We ran r2SCAN+rVV10 on amorphous B68Ge16Si16 oxide (remark: a learned potential made the glass) and found that its cv (harmonic, 100 K) is 0.295 J/(g K), its cv (harmonic, 150 K) is 0.425 J/(g K), its cv (harmonic, 200 K) is 0.541 J/(g K), its cv (harmonic, 250 K) is 0.642 J/(g K), its cv (harmonic, 300 K) is 0.731 J/(g K) and its cv (harmonic, 400 K) is 0.875 J/(g K).
We ran r2SCAN+rVV10 on a-Si21.8Ca21O42.3N14.9 (remark: a learned potential made the glass) and found that its cv (harmonic, 500 K) is 0.893 J/(g K) and its cv (harmonic, 600 K) is 0.937 J/(g K).
When a-BC (atomic ratio B:C = 28:72, mass density 2.901 g cm⁻³) is calculated with r2SCAN+rVV10 (remark: a learned potential made the glass), the cv (harmonic, 500 K) is 1.37 J/(g K) and the cv (harmonic, 600 K) is 1.54 J/(g K).
We ran r2SCAN+rVV10 on a-Sn25.9Zn4.4W3.4O66.3 (remark: a learned potential made the glass) and found that its cv (harmonic, 100 K) is 0.159 J/(g K), its cv (harmonic, 150 K) is 0.235 J/(g K), its cv (harmonic, 200 K) is 0.294 J/(g K), its cv (harmonic, 250 K) is 0.339 J/(g K), its cv (harmonic, 300 K) is 0.372 J/(g K) and its cv (harmonic, 400 K) is 0.415 J/(g K).
When a-SiN:H (55 at.% Si, 8 at.% N and 37 at.% H, mass density 2.264 g cm⁻³) is calculated with r2SCAN+rVV10 (remark: a learned potential made the glass), the cv (harmonic, 500 K) is 1.10 J/(g K) and the cv (harmonic, 600 K) is 1.16 J/(g K).
We ran r2SCAN+rVV10 on a-GaGe3Se6 (remark: a learned potential made the glass) and found that its cv (harmonic, 100 K) is 0.224 J/(g K), its cv (harmonic, 150 K) is 0.269 J/(g K), its cv (harmonic, 200 K) is 0.291 J/(g K), its cv (harmonic, 250 K) is 0.303 J/(g K), its cv (harmonic, 300 K) is 0.310 J/(g K) and its cv (harmonic, 400 K) is 0.318 J/(g K).
When amorphous La39Hf33Zr28 oxide is calculated with r2SCAN+rVV10 (remark: a learned potential made the glass), the cv (harmonic, 100 K) is 0.149 J/(g K), the cv (harmonic, 150 K) is 0.218 J/(g K), the cv (harmonic, 200 K) is 0.269 J/(g K), the cv (harmonic, 250 K) is 0.306 J/(g K), the cv (harmonic, 300 K) is 0.332 J/(g K) and the cv (harmonic, 400 K) is 0.363 J/(g K).
When a-SiC2.346N0.5 (mass density 2.732 g cm⁻³) is calculated with r2SCAN+rVV10 (remark: a learned potential made the glass), the cv (harmonic, 100 K) is 0.153 J/(g K), the cv (harmonic, 150 K) is 0.309 J/(g K), the cv (harmonic, 200 K) is 0.465 J/(g K), the cv (harmonic, 250 K) is 0.607 J/(g K), the cv (harmonic, 300 K) is 0.733 J/(g K) and the cv (harmonic, 400 K) is 0.933 J/(g K).